With r2SCAN, we obtain for Ag2Zn3 (Immm) a distance between the nearest silver and zinc atoms of 2.72 Å and a nearest-neighbour spacing d(Zn–Zn) of 2.72 Å. With r2SCAN, we obtain for Ca2Au3Al2 (Cmcm) a distance between the nearest gold and aluminum atoms of 2.59 Å and a distance between the nearest calcium and gold atoms of 3.00 Å.